{"formula": "CaSnSe2", "sg": "R-3m", "xc": "DFT-HSE06", "unit cell volume (hexagonal axes) [Å³]": 325.9, "number of formula units Z": 3}
{"formula": "BaCuAs", "sg": "P213", "xc": "DFT-HSE06", "cell volume (12 atoms) [Å³]": 307.6}
{"formula": "Al2Ni3Ta", "sg": "P4/mmm", "xc": "DFT (LDA)", "unit cell volume [Å³]": 72.56, "number of atoms in the cell": 6}
{"formula": "F2NiO6V3", "sg": "Amm2", "xc": "PBE+U", "unit-cell volume (Z = 4) [Å³]": 521.3}